DFT results

DFT (PBEsol) gives TiSSe (Pnma) a lowest zone-center optical phonon frequency (negative if imaginary) of 27.41 1/cm, an average linear CTE at room temperature of 20.37 10⁻⁶/K, a Grüneisen γ(300 K) of 0.802, a constant-pressure heat capacity at room temperature of 69.72 J/(mol K) and an entropy at 298.15 K of 93.75 J/(mol K).
DFT (PBEsol) predicts that AgAlO2 (I-42d) has a lowest zone-center optical phonon frequency (negative if imaginary) of 49.52 1/cm, an average linear CTE at room temperature of 6.069 10⁻⁶/K, a Grüneisen γ(300 K) of 0.922, a constant-pressure heat capacity at room temperature of 75.72 J/(mol K) and an entropy at 298.15 K of 99.04 J/(mol K).
DFT (r2SCAN) gives rhombohedral HgMgO2 (No. 166) a lowest zone-center optical phonon frequency (negative if imaginary) of 129.5 1/cm, an average linear CTE at room temperature of 10.47 10⁻⁶/K, a CTE perpendicular to c at room temperature of 13.76 10⁻⁶/K, a linear expansion coefficient α_∥c at room temperature of 3.878 10⁻⁶/K, a Grüneisen γ(300 K) of 1.253 and a constant-pressure heat capacity at room temperature of 80.44 J/(mol K).
DFT (PBEsol) gives orthorhombic LuCN2F (No. 63) a lowest zone-center optical phonon frequency (negative if imaginary) of 97.92 1/cm, a mean electronic dielectric constant ε_∞ of 4.341, an average linear CTE at room temperature of 11.31 10⁻⁶/K, a Grüneisen γ(300 K) of 1.193, a constant-pressure heat capacity at room temperature of 89.45 J/(mol K) and an entropy at 298.15 K of 94.85 J/(mol K).